First-principles data

r²SCAN+rVV10, at 0 K, by one route gives RbAg2I3 (Pmn2_1, no. 31) a Psp of 13.4 μC/cm2.